Simulation summary

When SrLa6In5 in Immm is calculated with r2SCAN meta-GGA, the conventional cell volume is 776.6 Å³ and the number of atoms in the cell is 24.

When TiGa3 in P4/mmm is calculated with DFT (PBEsol), the conventional cell volume (Z = 1) is 65.53 Å³ and the volume per atom is 16.38 Å³.